We ran r2SCAN on Ca₂AuP (space group Amm2, No. 38) and found that its volume of the conventional unit cell is 188.6 Å³ and its number of atoms in the cell is 8.
We ran PBEsol+D3 on boron monosulfide (space group P-3m1, No. 164) and found that its volume of the conventional unit cell (4 atoms) is 53.61 Å³ and its volume per atom is 13.40 Å³.
When InAlP₂ (space group I-42d, No. 122) is calculated with rVV10, the volume of the conventional unit cell is 377.4 Å³ and the number of formula units Z is 4.
We ran PBEsol on fcc copper and found that its volume of the conventional unit cell (4 atoms) is 45.07 Å³ and its volume per atom is 11.27 Å³.
When HfTa₂N (space group P4/nmm, No. 129) is calculated with r2SCAN-L, the volume of the conventional unit cell is 121.3 Å³, the number of formula units Z is 2 and the volume per atom is 15.17 Å³.
When Fr₃CuAg₂Bi₂ (space group C2/m, No. 12) is calculated with PET-MAD-S 1.6 (machine-learned potential), the volume of the conventional unit cell (16 atoms) is 627.2 Å³.
When Fe3CoNi12 (space group P4/mmm) is calculated with SevenNet-0 (machine-learned potential), the volume of the conventional unit cell is 175.9 Å³, the number of formula units Z is 1 and the volume per atom is 10.99 Å³.
When ordered In₀.₆Ga₀.₂Al₀.₂P (space group Imm2, No. 44) is calculated with PBEsol, the volume of the conventional unit cell is 464.3 Å³ and the number of atoms in the cell is 20.
When Sr4CoN3 (space group I4/mmm) is calculated with r2SCAN, the volume of the conventional unit cell is 1508 Å³, the number of formula units Z is 8 and the volume per atom is 23.56 Å³.
We ran r2SCAN on HfAs (space group P6₃/mmc, No. 194) and found that its volume of the conventional unit cell (4 atoms) is 80.76 Å³.
We ran r2SCAN on ordered Cu₃In₀.₅Ga₀.₅ (space group P-6m2, No. 187) and found that its volume of the conventional unit cell (8 atoms) is 104.1 Å³.
When tetragonal dichromium boride is calculated with HSE06, the volume of the conventional unit cell (12 atoms) is 108.6 Å³.
We ran PBEsol+D3(BJ) on bismuth thioiodide (space group P3m1, No. 156) and found that its volume of the conventional unit cell is 89.29 Å³ and its number of atoms in the cell is 3.
When TlSnO₃ (space group R-3, No. 148) is calculated with r2SCAN+rVV10, the volume of the conventional unit cell (hexagonal axes, Z = 6) is 440.4 Å³.
We ran PBEsol on Ba₄Ti₃SnS₁₂ (space group I4mm, No. 107) and found that its volume of the conventional unit cell (Z = 2) is 901.5 Å³.
We ran LDA on MgAg2GeSe4 (space group I-42m) and found that its volume of the conventional unit cell (16 atoms) is 391.3 Å³.
We ran r2SCAN on Ir3Ge (space group I4/mcm) and found that its volume of the conventional unit cell is 228.3 Å³ and its number of formula units Z is 4.
We ran rMS-RPBEl on In2AlGaS4 (space group I-42m) and found that its volume of the conventional unit cell is 384.1 Å³ and its number of formula units Z is 2.
We ran PET-OMat-S (machine-learned potential) on ScInAl₂N₄ (space group R3m, No. 160) and found that its volume of the conventional unit cell (hexagonal axes) is 248.3 Å³ and its number of formula units Z is 3.
We ran GFN1-xTB (tight binding) on Al5P2As3 (space group I-4m2) and found that its volume of the conventional unit cell is 430.6 Å³ and its number of formula units Z is 2.
We ran HSE06 on CsTl₂F₃ (space group P-3m1, No. 164) and found that its volume of the conventional unit cell (Z = 1) is 146.0 Å³.
We ran HSE06 on SrPbS₂ (space group R-3m, No. 166) and found that its volume of the conventional unit cell (hexagonal axes) is 326.2 Å³ and its number of formula units Z is 3.
We ran PBEsol on GeBi₂Se₂Te₂ (space group R-3m, No. 166) and found that its volume of the conventional unit cell (hexagonal axes) is 576.5 Å³ and its number of formula units Z is 3.
When B2 CoAl (space group Pm-3m) is calculated with r2SCAN0, the volume of the conventional unit cell (2 atoms) is 24.62 Å³ and the volume per atom is 12.31 Å³.
When LaCo₂Al (space group R-3m, No. 166) is calculated with HSE06, the volume of the conventional unit cell (hexagonal axes, Z = 3) is 250.5 Å³.
When ScHfN₂F (space group P-6m2, No. 187) is calculated with PBE, the volume of the conventional unit cell is 66.92 Å³ and the number of formula units Z is 1.
When LiAuAs₂I₈ (space group P1, No. 1) is calculated with r2SCAN, the volume of the conventional unit cell (12 atoms) is 473.2 Å³.
We ran PBEsol on CoAu₂In₂ (space group P-3m1, No. 164) and found that its volume of the conventional unit cell is 95.52 Å³ and its number of atoms in the cell is 5.
When MgCd3Te4 (space group Amm2) is calculated with r2SCAN+SOC, the volume of the conventional unit cell (16 atoms) is 558.1 Å³ and the volume per atom is 34.88 Å³.
We ran HSE06 on cubic rubidium tantalate and found that its volume of the conventional unit cell (Z = 1) is 65.25 Å³ and its volume per atom is 13.05 Å³.
We ran GFN1-xTB (tight binding) on GeSi₈C (space group Imm2, No. 44) and found that its volume of the conventional unit cell (Z = 2) is 391.4 Å³.
When Mn5VO8 (space group P-1) is calculated with r2SCAN+U, the volume of the conventional unit cell is 324.8 Å³ and the number of atoms in the cell is 28.